r2SCAN+rVV10 run on ErSCl (space group Pmmn) finished: in-plane conduction-band effective mass = 0.71 mₑ, electron effective mass mn* (density of states) = 0.90 mₑ, electron effective density of states (Nc) at 300 K = 2.1e+19 cm^-3, energy of the next conduction band above the lowest one = 0.10 eV, effective hole mass = 0.65 mₑ, in-plane hole effective mass m*h,∥ = 0.43 mₑ